| Compound | Space group | Theory | Result |
|---|---|---|---|
| YPd8Au2 | C2/m | r²SCAN | interband ε2 (0.5 eV) 67; interband ε2 (0.75 eV) 53; interband ε2 (1 eV) 43; interband ε2 (1.25 eV) 34; interband ε2 (1.5 eV) 29; interband ε2 (2 eV) 21 |
| Ba₂Pt₄Ga₃Bi | P-4m2, #115 | r²SCAN | interband ε2 (3 eV) 7.5; interband ε2 (5 eV) 7.4 |
| Zr₄ZnGa₃ | Pmm2, #25 | r²SCAN | interband ε2 (3 eV) 12; interband ε2 (5 eV) 8.1 |
| Hf₂GeSb | R3m, #160 | r²SCAN | interband ε2 (3 eV) 18; interband ε2 (5 eV) 10 |
| Ca2Pd4AlGe3 | P-4m2 | r²SCAN | interband ε2 (0.5 eV) 90; interband ε2 (0.75 eV) 53; interband ε2 (1 eV) 27; interband ε2 (1.25 eV) 21; interband ε2 (1.5 eV) 17; interband ε2 (2 eV) 12 |
| Sc₄MgRu₂Ga | R-3m, #166 | r²SCAN | interband ε2 (3 eV) 14; interband ε2 (5 eV) 7.9 |
| MoFeRhPt | I-4m2, #119 | r²SCAN | interband ε2 (0.5 eV) 37; interband ε2 (0.75 eV) 31; interband ε2 (1 eV) 36; interband ε2 (1.25 eV) 43; interband ε2 (1.5 eV) 44; interband ε2 (2 eV) 37 |
| La₄AuGa₁₂ | Im-3m, #229 | r²SCAN | interband ε2 (3 eV) 13; interband ε2 (5 eV) 7.9 |
| YbCoC₂ | Amm2, #38 | r²SCAN | interband ε2 (0.5 eV) 28; interband ε2 (0.75 eV) 25; interband ε2 (1 eV) 24; interband ε2 (1.25 eV) 18; interband ε2 (1.5 eV) 14; interband ε2 (2 eV) 13 |
| Ag2AuZn | I4/mmm | r²SCAN | interband ε2 (3 eV) 3.4; interband ε2 (5 eV) 3.7 |
| Sr₂IrAuN | P4/mmm, #123 | r²SCAN | interband ε2 (3 eV) 6.7; interband ε2 (5 eV) 3.5 |
| Ca4Au3Sn | Pmm2 | r²SCAN | interband ε2 (0.5 eV) 45; interband ε2 (0.75 eV) 37; interband ε2 (1 eV) 28; interband ε2 (1.25 eV) 20; interband ε2 (1.5 eV) 13; interband ε2 (2 eV) 11 |